## cubic perovskite SrNbO$_3$, at 10 GPa
PBEsol+DMFT results
Sommerfeld constant: 3.725 mJ/(mol K²)

## MgNiP(100) surface (space group P4/nmm, no. 129), 5.6 Å film
PBEsol+DMFT results
Sommerfeld constant: 6.702 mJ/(mol K²)

## GdPd$_2$Si$_2$ (space group I4/mmm, no. 139)
PBEsol+DMFT results
Sommerfeld constant: 4.865 mJ/(mol K²)

## TaNiCu (space group P-6m2)
PBEsol+DMFT results
Sommerfeld constant: 5.601 mJ/(mol K²)

## RhPt3 (space group P4/nmm)
PBEsol+DMFT results
Sommerfeld constant: 17.472 mJ/(mol K²)

## TiCo$_3$(0001) surface (space group P6$_3$/mmc, no. 194), 10.3 Å film
PBEsol+DMFT results
Sommerfeld constant: 32.880 mJ/(mol K²)

## VTi$_3$S$_4$Te$_4$ (space group P3m1, no. 156)
PBEsol+DMFT results
Sommerfeld constant: 15.20 mJ/(mol K²)

## V$_3$Te$_2$ (space group I4/mmm, no. 139), 2D sheet, 2 layers
PBEsol+DMFT results
Sommerfeld constant: 11.370 mJ/(mol K²)